Simulation summary

When the (112) surface of NaAgF4 in I4/mcm (ending in F over 2 F, from the bulk band edges) is calculated with DFT (r2SCAN), the conduction band minimum below the vacuum level is 7.3 eV.
We ran DFT (r2SCAN) on the (101) facet of Ca₄LaBiTa₂O₁₂ in P2₁ and found that its surface energy is 1.0 J/m2.
When CaSO₄·2H₂O in C2/c is calculated with r2SCAN+rVV10, the d_NN(H–O) is 0.97 Å, the d_NN(S–O) is 1.48 Å and the d_NN(Ca–O) is 2.34 Å.
We ran r2SCAN+D3(BJ) on Cd₄SnSe₅ in Imm2 and found that its atomic volume is 30 Å³ per atom.
When the (100) facet of MgYAl₄ in Immm (11.2 Å thick film) is calculated with MS-B86bl, the D(E) averaged from about 0.2 eV below to about 0.2 eV above E_F is 0.475 states/eV per atom.
We ran DFT (r2SCAN) on Ti4CN3 in P2/c and found that its elastic stiffness C44 is 217 GPa, its elastic stiffness C55 is 210 GPa, its elastic stiffness C66 is 204 GPa, its elastic stiffness C15 is -9.2 GPa, its elastic stiffness C25 is 15.1 GPa and its elastic stiffness C35 is 2.5 GPa.
We ran DFT (r2SCAN) on SrZrV₂O₈ in P3̄m1 and found that its band gap pressure coefficient is 10.3 meV/GPa, its calculated change in band gap per unit volumetric strain is -0.78 eV, its calculated dE_g^dir/d ln V is -0.78 eV and its incompressibility K is 75.1 GPa.
When Ca4Ti4O11 in Pm is calculated with r2SCAN+U, the E(VB) − E(VB−1) in the spin channel of the valence-band maximum is 0.00 eV.
When a N atom occupying an O lattice site (N(O)) in tetragonal lanthanum oxyfluoride is calculated with r2SCAN with HSE06 band edges, the zero-phonon line energy E_ZPL for capture of an electron by the defect with charge 0 is 4.17 eV, the lattice reorganization energy λ (e⁻ capture, initial q = 0) is 1.12 eV, the average phonon energy for electron capture in charge state 0 is 42 meV, the lower bound on the Huang–Rhys factor S for electron capture in charge state 0 is 26.5 and the vertical emission energy for radiative electron capture by the 0 state is 3.06 eV.
When Pb₆MoO₆(BO₃)₂ in Cmcm is calculated with r2SCAN + spin-orbit coupling, the spin-splitting energy ΔE (VB) is 0.00 meV, the valence-band spin-splitting coefficient α is 0.00 eV Å, the spin-orbit-induced spin splitting in the conduction band is 0.00 meV and the conduction-band spin-splitting coefficient α is 0.00 eV Å.
When Hf₁₂PbGe₄C₆Bi in P6̄ is calculated with DFT (LDA), the formation enthalpy is -0.8 eV per atom.
When Mg₂Pd₄Ga₃ in C2/m is calculated with DFT (r2SCAN) (remark: metallic, and in good metals electrons carry most of the heat), the Pugh ratio (K/G) is 3.02, the longitudinal speed of sound is 4.33 km s⁻¹, the transverse wave speed c_T is 2.07 km s⁻¹, the Debye sound velocity v_D is 2.33 km s⁻¹, the Debye temperature θ_D is 278 K and the glass limit of κ_lat is 0.76 W/mK.
We ran PET-OMat-S (machine-learned potential) on Tl₂Te (thallium(I) telluride) in C2/m (keeping the In₂Te lattice) (remark: without LO-TO splitting) and found that its ω_max(Γ) is 108 cm^-1.
We ran DFT (r2SCAN) on MgPt₂O₆ in P3̄1m and found that its C_abs/V of a small sphere in water (400–700 nm) is 6.8 μm²/μm³ and its C_abs/V of a small sphere in water (700–1350 nm) is 13 μm²/μm³.
When LuBiO₄ in P2₁/c ([001] axis strained by +1%, remaining dimensions unchanged) is calculated with DFT-PBEsol, the calculated direct band gap is 0.680 eV.
We ran DFT (r2SCAN) on CuPaS₃ in Cmcm and found that its formation energy relative to the convex hull is 0.0 meV/atom, its crystal binding energy relative to isolated atoms is 5.19 eV per atom, its theoretical density is 6.46 g/cc and its formation enthalpy with spin-orbit coupling is -1.369 eV per atom.
We ran r2SCAN+U on CeNiUO6 in P-31c and found that its m_h* (ab plane) is 5.7 m0 and its c-axis hole effective mass is 14 m0.
We ran DFT (r2SCAN) on C15 CaIr2 in Fd-3m and found that its Ir local moment is 0.24 Bohr magnetons.
We ran DFT (r2SCAN) on SrMnPtO₆ in P312 (300 K) and found that its intragrain lattice thermal conductivity along a for a grain size of 100 nm is 5.5 W/mK, its κ_L ∥ b (within one 100 nm grain) is 5.5 W/mK and its lattice contribution to the thermal conductivity along c within one grain of size 100 nm is 2.4 W/mK.
When V₂WMoC₃ in Cm is calculated with DFT (r2SCAN), the Drude plasma frequency is 4.22 eV, the root-mean-square Fermi velocity is 3.75 ×10⁵ m/s, the resistivity–mean free path product (ρλ) is 11.1 ×10⁻¹⁶ Ω m², the lowest plasma frequency ω_p is 3.52 eV, the plasma frequency along the direction where it is highest is 5.21 eV and the figure of merit ρλ along the optimal transport axis is 7.56 ×10⁻¹⁶ Ω m².
When CuFe₂(AsO₄)₂(OH)₂ in P1̄ (300 K) is calculated with r2SCAN+U, the ω at 50% κ_ph accumulation is 59 cm^-1 and the ω at 90% κ_ph accumulation is 180 cm^-1.
When SbF₃ (antimony trifluoride) in P4/nmm is calculated with r2SCAN+rVV10 (remark: has imaginary modes), the most negative vibrational frequency of the lattice is -116 cm^-1, the maximum phonon frequency is 637 cm^-1 and the highest LO phonon frequency at Γ is 635 cm^-1.
When Ni₂MnIrO₈ in Cmmm is calculated with r2SCAN+U, the O 2p orbital occupancy per atom is 4.9 and the DOS-weighted average of E − E_F over occupied O 2p states is -3.70 eV.
When the (001) facet of NiPt₅ in P4/mmm (outermost layer Pt, subsurface Pt and Ni) is calculated with DFT (r2SCAN), the electron work function is 5.8 eV.
We ran r2SCAN+U on Sr₃YCoO₆ in R3̄c (600 K) and found that its heat-carrier mean free path (median) is 15 nm, its v_median of heat-carrying phonons is 3.3 km s⁻¹ and its κ-weighted median phonon relaxation time is 3.5 ps.
When Ca₂HfMoO₆ in P2₁/c is calculated with r2SCAN+U, the abs(m_spin) on Mo (SOC) is 1.10 Bohr magnetons.
When Al₂F₃ in C2/m (keeping the In₂F₃ lattice) is calculated with evGW@r2SCAN, the photon energy at which the absorption coefficient reaches 10 μm⁻¹ is 2.783 eV, the reflectance at 589 nm is 18.00 %, the refractive index at 589 nm is 2.474, the extinction coefficient at 589 nm is 0.000, the refractive index at 193 nm is 1.144 and the extinction coefficient at 193 nm is 1.047.
We ran DFT (r2SCAN) on Y6N in R-3 and found that its theoretical density is 4.58 g/cc, its crystal binding energy relative to isolated atoms is 4.74 eV per atom and its DOS(E_F) is 0.256 per eV per atom.
We ran hybrid DFT (HSE06) on rhombohedral bismuth ferrite in R3c and found that its calculated bandgap energy is 3.4 eV.
When electron transport in ZnInF₃ in Cmcm is calculated with HSE06 + spin-orbit coupling, the Seebeck coefficient at 300 K and a carrier concentration of 1e+18 cm⁻³ is -625 uV/K, the Seebeck coefficient at 300 K and a carrier concentration of 1e+19 cm⁻³ is -426 uV/K, the Seebeck coefficient at 300 K and a carrier concentration of 1e+20 cm⁻³ is -226 uV/K and the Seebeck coefficient at 300 K and a carrier concentration of 1e+21 cm⁻³ is -39 uV/K.
When LiSiB6 in Cmce is calculated with Meep, on r2SCAN+rVV10 with the gap of HSE06, the efficiency η of a metalens zone (λ = 633 nm) is 79 %.
When K₂ReH₉ (potassium nonahydridorhenate) in P6̄2m is calculated with DFT (r2SCAN), the largest linear electro-optic coefficient is 0.88 pm/V, the (n³r)_max is 3.90 pm/V and the maximum n³r/ε with ε along the applied field is 0.58 pm/V.